GaInAsN [R3m, rhombohedral] | PBE | conventional cell volume (hexagonal axes) 237.8 Å³ | number of formula units Z 3
AlPSSe3 [P1, triclinic] | r²SCAN | conventional cell volume (6 atoms) 154.5 Å³ | volume per atom 25.75 Å³
In3B2As5 [I-4m2, tetragonal] | r2SCAN+rVV10 | conventional cell volume (Z = 2) 432.6 Å³
BeZnSe2 [P1] | HSE06 | conventional cell volume 159.0 Å³ | number of formula units Z 2
C8H5ClN4 [P-1] | PET-OMat-S+D3(BJ) (machine-learned potential) | conventional cell volume 403.4 Å³ | number of formula units Z 2 | volume per atom 11.21 Å³
SrZn2Ge2 [I4/mmm, tetragonal] | r²SCAN | conventional cell volume (Z = 2) 205.1 Å³ | volume per atom 20.51 Å³
GaP | PBEsol | conventional cell volume 160.6 Å³ | number of formula units Z 4
Zr4BN3 [Pm-3m] | TM | conventional cell volume 100.3 Å³ | number of formula units Z 1
Y2ReC2 [Pnma, orthorhombic] | r²SCAN | conventional cell volume 332.6 Å³ | number of atoms in the cell 20
LiPr4CuO8 [Cmmm, orthorhombic] | r²SCAN | conventional cell volume (28 atoms) 391.7 Å³
BaCaZn2Ge2 [P-3m1, trigonal] | PET-OMAD-S (machine-learned potential) | conventional cell volume (6 atoms) 141.2 Å³
Ba2Pb2Hf2ZrTiO12 [Fmmm, orthorhombic] | PBE | conventional cell volume 1139 Å³ | number of atoms in the cell 80